Simulation summary

| Compound | Symmetry | Functional | Electron Fröhlich parameter αe | Polaronic binding energy of a conduction electron [meV] | Electron-polaron mass m_pol [m0] | Average LO phonon energy [meV] |
|---|---|---|---|---|---|---|
| Sb2OSe2 | C2/m | r2SCAN+rVV10 and r2SCAN | 1.41 | 36 | 0.54 | 24 |